DFT (r2SCAN) gives Ni2Cu3Zn2 in P-1 an electric field gradient (EFG) Vzz at nickel nuclei of -0.83 ×10²¹ V/m², a ηQ(Ni) of 0.76, a magnitude of CQ(Ni) of 3.26 MHz, a highest pure quadrupole resonance frequency of nickel of 1.78 MHz, an electric field gradient (EFG) Vzz at zinc nuclei of -0.89 ×10²¹ V/m² and a ηQ(Zn) of 0.70.

DFT (r2SCAN) predicts that O4 Rb3 Tl2 in C2/c has an electric field gradient (EFG) Vzz at thallium nuclei of -20.0 ×10²¹ V/m² and a ηQ(Tl) of 0.75.

DFT (r2SCAN) gives Ti4CuC2S in P-6m2 an electric field gradient (EFG) Vzz at sulfur nuclei of 2.68 ×10²¹ V/m², a ηQ(S) of 0.00, a magnitude of CQ(S) of 4.50 MHz and a highest pure quadrupole resonance frequency of sulfur of 2.25 MHz.

DFT (r2SCAN) predicts that K2 O4 P1 in P21/c has an electric field gradient (EFG) Vzz at phosphorus nuclei of 7.54 ×10²¹ V/m² and a ηQ(P) of 0.08.

DFT (r2SCAN) gives Fe1 Pd1 Si1 in P4/nmm an electric field gradient (EFG) Vzz at iron nuclei of 3.89 ×10²¹ V/m², a ηQ(Fe) of 0.00, an electric field gradient (EFG) Vzz at palladium nuclei of -5.65 ×10²¹ V/m², a ηQ(Pd) of 0.00, a magnitude of CQ(Pd) of 90.2 MHz and a highest pure quadrupole resonance frequency of palladium of 27.0 MHz.

r2SCAN+rVV10 gives Cl1 Cs4 F2 H1 in P2/m an electric field gradient (EFG) Vzz at hydrogen nuclei of 0.024 ×10²¹ V/m², a ηQ(H) of 0.45, a magnitude of CQ(H) of 0.0017 MHz, a highest pure quadrupole resonance frequency of hydrogen of 0.0014 MHz, an electric field gradient (EFG) Vzz at chlorine nuclei of 0.44 ×10²¹ V/m² and a ηQ(Cl) of 0.22.

DFT (r2SCAN) gives Pd2 S1 Y6 in P21/c an electric field gradient (EFG) Vzz at sulfur nuclei of -0.76 ×10²¹ V/m², a ηQ(S) of 0.47, a magnitude of CQ(S) of 1.28 MHz and a highest pure quadrupole resonance frequency of sulfur of 0.663 MHz.

r2SCAN+rVV10 predicts that FrK4Br5 in Immm has an electric field gradient (EFG) Vzz at francium nuclei of 15.5 ×10²¹ V/m² and a ηQ(Fr) of 0.49.

DFT (r2SCAN) predicts that ordered Hf0.5Ti0.5GeO4 in I-4m2 has an electric field gradient (EFG) Vzz at hafnium nuclei of 33.5 ×10²¹ V/m², a ηQ(Hf) of 0.00, a magnitude of CQ(Hf) of 2727 MHz, a highest pure quadrupole resonance frequency of hafnium of 584 MHz, an electric field gradient (EFG) Vzz at titanium nuclei of 4.59 ×10²¹ V/m² and a ηQ(Ti) of 0.00.

DFT (r2SCAN) gives Ge3 Mg1 Pd4 Sr2 in P-4m2 an electric field gradient (EFG) Vzz at strontium nuclei of 1.61 ×10²¹ V/m², a ηQ(Sr) of 0.47, a magnitude of CQ(Sr) of 11.8 MHz, a highest pure quadrupole resonance frequency of strontium of 1.94 MHz, an electric field gradient (EFG) Vzz at magnesium nuclei of 0.72 ×10²¹ V/m² and a ηQ(Mg) of 0.00.

r2SCAN+U predicts that Li2SrNpBr8 in P-1 has an electric field gradient (EFG) Vzz at lithium nuclei of 0.077 ×10²¹ V/m², a ηQ(Li) of 0.40, a magnitude of CQ(Li) of 0.074 MHz, a highest pure quadrupole resonance frequency of lithium of 0.038 MHz, an electric field gradient (EFG) Vzz at strontium nuclei of 4.75 ×10²¹ V/m² and a ηQ(Sr) of 0.86.

DFT (r2SCAN) gives Al1 B2 Zr2 in Cmmm an electric field gradient (EFG) Vzz at zirconium nuclei of -2.86 ×10²¹ V/m², a ηQ(Zr) of 0.18, a magnitude of CQ(Zr) of 12.2 MHz, a highest pure quadrupole resonance frequency of zirconium of 3.63 MHz, an electric field gradient (EFG) Vzz at aluminum nuclei of -0.49 ×10²¹ V/m² and a ηQ(Al) of 0.60.